[DFT (r2SCAN)] Rh2PtSn [Pmmn, No. 59]: magnetic moment = 0.00 μB per formula unit